* Ga0.4375In0.5625As/Ga0.125In0.875P, coherently strained to (001)-oriented InP: HSE06 + SOC conduction band offset Ec(In0.875Ga0.125P) − Ec(In0.5625Ga0.4375As) 0.339 eV, valence band offset Ev(In0.5625Ga0.4375As) − Ev(In0.875Ga0.125P) 0.406 eV, calculated energy gap of Ga0.4375In0.5625As 0.601 eV, calculated energy gap of Ga0.125In0.875P 1.345 eV
* IrTiInO5 [Pmc21]: r²SCAN+U calculated minimum direct band gap 1.07 eV
* CuNiPTe2 [Cmc21], on the lattice of PtCuPTe2: r2SCAN meta-GGA DOS within ~0.2 eV of EF 0.468 states/eV per atom
* Ni2YP2 [I4/mmm]: r2SCAN meta-GGA λe-ph 0.28, relative contribution of the three lowest phonon branches to λ 29 %, superconducting transition temperature 0.00 K, anisotropic superconducting transition temperature 0.00 K, renormalized Sommerfeld coefficient γ0(1 + λep) 4.9 mJ/(K² mol of formula units), electronic density of states N(EF) for both spin directions 0.32 per eV per atom
* InYSe2 [R-3m], temperature: 600, bands: hse06, carriers: holes, doping: 19: strained cells' levels (r²SCAN, without spin-orbit coupling) deformation potential constant for holes 4.1 eV
* Fr2CrF5 [P4/mmm]: r²SCAN+U average partial charge on francium by Bader partitioning 0.94 e, average partial charge on chromium by Bader partitioning 2.05 e, average partial charge on fluorine by Bader partitioning -0.79 e
* GaHgRbF6 [P312]: r2SCAN meta-GGA energy above hull (E_hull) 29 meV atom⁻¹, atomization energy per atom 3.56 eV per atom, theoretical density 4.76 g/cm^3, formation enthalpy with spin-orbit coupling -2.518 eV per atom
* Ti4SiN2 [Cmcm]: r2SCAN meta-GGA relative increase in electrical resistivity with temperature at 300 K 0.43 % per K, ρ(77 K) 3.7 micro-ohm cm, 300 K resistivity of a 8 nm line along the most conductive of the three axes 37 micro-ohm cm, 300 K current-weighted mean free path of conduction electrons 3.8 nm, Drude relaxation time at 300 K 11 fs, electron thermal conductivity ke at 300 K (WF law) 15 W/m·K